Formula & Symmetry & Theory & Spin polarisation of current [%] \\
\hline
Cu$_{2}$TaF$_{8}$ & No. 164 & r2SCAN+U & -100 \\
CsCeCoS3 & Cmcm & r2SCAN+rVV10 & -100 \\
Rb$_{2}$PaU$_{3}$O$_{12}$ & No. 166 & r2SCAN & 100 \\
C$_{16}$H$_{22}$Fe$_{3}$N$_{2}$O$_{20}$P$_{4}$ & No. 2 & r2SCAN+rVV10 & -74 \\
Ba4Ru3O10 & I4/mmm & r2SCAN & -68 \\